Within r²SCAN+rVV10, rhombohedral Cu3SiTe (R-3m) is found to have a ρ of 7.00 g/cm3, an E_compound − E_competing phases of 142 meV/atom, an atomisation energy per atom of 3.90 eV per atom and a total density of states (TDOS) at E_F of 0.28 per eV per atom.
Within PBEsol, FeNiPt4 (Cmmm) is found to have an electrical resistivity along the a axis at 300 K of 4.1 μΩ cm, a b-axis resistivity at 300 K of 5.7 μΩ cm and an electrical resistivity along the c axis at 300 K of 4.7 μΩ cm.